Computed values

Calculations on W3Al2Si4 (C2) with DFT-r2SCAN yield a product of resistivity and electron mean free path along the least favourable axis of 33.2 ×10⁻¹⁶ Ω m². Calculations on LaAu6Al3 (P1) with DFT-r2SCAN yield a 5d orbital population per La atom (occupied states) of 2.1, a centroid of the occupied La 5d PDOS (E_F = 0) of -2.87 eV, a 4f orbital population per La atom (occupied states) of 0.2, a centroid of the occupied La 4f PDOS (E_F = 0) of -2.48 eV, a 5d orbital population per Au atom (occupied states) of 9.6 and a centroid of the occupied Au 5d PDOS (E_F = 0) of -5.11 eV. Calculations on AgAsS (Pnma) with DFT-r2SCAN yield a square root of the a-axis mean-square displacement of S at 298 K of 0.126 Å, a √⟨u_b²⟩ of S at 298 K of 0.157 Å and a r.m.s. amplitude of thermal vibration of S along the c-axis at T = 298 K of 0.152 Å. Calculations on chalcopyrite ZnGeP2 (I-42d) (+2.4% biaxial strain in the (001) plane) with DFT-r2SCAN yield a cell parameter a of 5.575 Å, a unit-cell parameter c of 10.50 Å, a crystallographic density D_x of 4.071 g/cm3, a ⟨d_NN⟩ of 2.358 Å, a shortest Zn nearest-neighbour distance of 2.389 Å and a longest Zn–X distance (X = first-shell neighbor) of 2.389 Å. When unstrained ZnGeP2 (I-42d) is measured, the density is 4.12 g/cm³ (single crystal). When unstrained ZnGeP2 (chalcopyrite, I-42d) is measured, a = 5.465, c = 10.771 Å. With DFT-r2SCAN, we obtain for CuVO3 (Cm) a 3d orbital population per Cu atom (occupied states) of 9.6, a centroid of the occupied Cu 3d PDOS (E_VBM = 0) of -1.03 eV, a 3d orbital population per V atom (occupied states) of 3.0, a centroid of the occupied V 3d PDOS (E_VBM = 0) of -4.80 eV, a 2p orbital population per O atom (occupied states) of 4.9 and a centroid of the occupied O 2p PDOS (E_VBM = 0) of -4.85 eV. With DFT-r2SCAN, we obtain for BiMg2SbO6 (R3) a K/G of 1.97, a speed of longitudinal sound waves of 5.90 km/s, a v_t of 3.24 km/s, an average speed of sound of 3.62 km/s, a Debye temperature of 469 K and a minimum lattice thermal conductivity of 1.3 W m⁻¹ K⁻¹. With DFT-r2SCAN, we obtain for Tl2CaPtO6 (P21/c) a mean atoms-in-molecules (AIM) basin volume for Tl of 16.7 Å3, a mean atoms-in-molecules (AIM) basin volume for Ca of 11.3 Å3, a mean atoms-in-molecules (AIM) basin volume for Pt of 11.9 Å3 and a mean atoms-in-molecules (AIM) basin volume for O of 12.2 Å3. With DFT-r2SCAN, we obtain for LaMgPt2Al (I-4m2) a mean Bader charge on lanthanum atoms of 1.65 e, a mean Bader charge on magnesium atoms of 1.57 e, a mean Bader charge on platinum atoms of -2.43 e and a mean Bader charge on aluminum atoms of 1.65 e. Calculations on Nd4Ni3O8 (I4/mmm) with r²SCAN+U (remark: 4f levels left out) yield a ΔE_hull of 134 meV atom⁻¹, a crystallographic density D_x of 7.38 g/cm3 and a M_tot (excl. 4f) of 0.00 μB per formula unit. With DFT-r2SCAN, we obtain for CaCoC2 (Amm2) an average volume per atom of 12.6 Å^3/atom. With DFT-r2SCAN, we obtain for a Pd5In3/ZnSe(001) Schottky junction an interfacial energy σ of 0.91 J/m². With DFT-r2SCAN, we obtain for CuRuO3 (P1) a net spin moment of 0.00 Bohr magnetons per atom. Calculations on RhHf2N2 (I4/mmm) with DFT-r2SCAN yield a T_c assuming an effective Coulomb repulsion μ* of 0.10 of 0.31 K and a T_c assuming an effective Coulomb repulsion μ* of 0.16 of 0.00 K. With DFT-r2SCAN, we obtain for TiPdSi (Pnma) an incompressibility of 179 GPa. Calculations on Ba (Im-3m) with PBE0 yield a Debye temperature of 100 K. Experimentally, it has a Debye temperature of 110 K (approximate value). Calculations on KMnF4·H2O (C2/c) with r²SCAN+U yield a second-order elastic constant C46 of -3.9 GPa. With the study of a defect (r²SCAN, against HSE06's band edges), we obtain for a S atom occupying a P lattice site (S(P)) in Be2GeSiP4 (I-4) an E_form (mid-gap Fermi level, growth conditions favoring the defect) of 0.96 eV. With r²SCAN with HSE06 band edges, we obtain for an As-on-F antisite (As(F)) in SrZnAsF (P4/nmm) (growth conditions giving the lowest defect formation energy) a midgap formation energy of 3.85 eV. Calculations on Ti4MoC4N (R-3m) with DFT-r2SCAN yield a density of states at the Fermi energy of 0.34 per eV per atom. Calculations on n-type carriers in Rb2NaHoF6 (I4/m) with r²SCAN + SOC yield a maximum power factor per unit relaxation time (PF/τ) at 300 K of 3.0 ×10¹⁰ W/(m K² s), a maximum power factor per unit relaxation time (PF/τ) at 600 K of 8.3 ×10¹⁰ W/(m K² s) and a maximum power factor per unit relaxation time (PF/τ) at 900 K of 15 ×10¹⁰ W/(m K² s). Calculations on Sc2AgIn5 (Pbam) with DFT-r2SCAN yield a reflectivity at 450 nm of 57 %, a reflectivity at 550 nm of 67 %, a reflectivity at 633 nm of 69 % and a reflectivity at 650 nm of 69 %. Calculations on n-type carriers in CaPtGe2 (Immm) with r²SCAN + SOC (remark: The undoped crystal's own electrons and holes change the coefficient by 10 μV/K or more up to 10²⁰ per cm³ at 300 K, up to 10²¹ at 600 K and up to 10²¹ at 900 K, and the second set's often at heavier doping and lower temperature too. Those values hang on the overlap, and on giving electrons and holes the same relaxation time. HSE06 gives these bands no gap) yield a maximum power factor per unit relaxation time (PF/τ) at 300 K of 1.2 ×10¹⁰ W/(m K² s), a maximum power factor per unit relaxation time (PF/τ) at 600 K of 3.0 ×10¹⁰ W/(m K² s) and a maximum power factor per unit relaxation time (PF/τ) at 900 K of 4.8 ×10¹⁰ W/(m K² s). Calculations on CsLuP2O7 (P2_1/c) with DFT-r2SCAN yield a ΔE_hull of 0.0 meV atom⁻¹, a cohesive energy E_c of 5.79 eV atom⁻¹ and a crystallographic density D_x of 4.45 g/cm3. With r²SCAN+rVV10, we obtain for SrCaIrGa (R3m) a shear elastic modulus of 10.8 GPa, an E-modulus of 29.3 GPa, a Poisson ratio of 0.35, a crystallographic density D_x of 5.36 g/cm3, an incompressibility K of 26.0 GPa and an A_U of 2.5. Calculations on HfMnSe4 (C2/m) with rVV10 yield a calculated energy gap of 0.00 eV. Calculations on hexagonal ZrO (P-62m) with DFT-r2SCAN yield a mean Bader charge on zirconium atoms of 1.43 e and a mean Bader charge on oxygen atoms of -1.43 e. Calculations on ordered Ga0.5Al0.5N (R3m) with DD-RSH-CAM yield a calculated energy gap of 4.59 eV. Calculations on Sc2SnSe5 (C2/m) with r²SCAN+rVV10 yield an average volume per atom of 25.5 Å^3/atom. With MACE-MPA-0 (machine-learned potential), we obtain for W4GeC2As (P-6m2) an incompressibility of 225 GPa. With DFT-PBEsol, we obtain for FeCo3Pd2(11-20) (P-3m1) (7.8 Å thick layer) a ⟨d_NN⟩ of 2.416 Å, a geometric slab thickness excluding atomic radii of 6.784 Å and a shortest nearest-neighbor distance of 2.293 Å. Calculations on C14H8ClCrHgNO3 (P2_1) with r²SCAN+rVV10 yield a mean atoms-in-molecules (AIM) basin volume for N of 14.3 Å3, a mean atoms-in-molecules (AIM) basin volume for H of 6.3 Å3, a mean atoms-in-molecules (AIM) basin volume for Cr of 8.9 Å3, a mean atoms-in-molecules (AIM) basin volume for Hg of 27.0 Å3, a mean atoms-in-molecules (AIM) basin volume for C of 10.3 Å3 and a mean atoms-in-molecules (AIM) basin volume for O of 19.5 Å3. Calculations on the Sn0.125Ge0.875/Si0.65625Ge0.25Sn0.09375 heterojunction, pseudomorphic on Ge0.9Sn0.1(001) with HSE06 + SOC yield a valence band lineup (Sn0.125Ge0.875 measured from Si0.65625Ge0.25Sn0.09375) of 0.365 eV and a calculated band gap E_g of Sn0.125Ge0.875 of 0.280 eV.